Ge9C in Cm by DFT (LDA) → mean density of states in a window of roughly ±0.4 eV centred on E_F 0.075 states/eV per atom
Mg3HfZr12 in P4/mmm by optB88-vdW → mean density of states in a window of roughly ±0.4 eV centred on E_F 1.120 states/eV per atom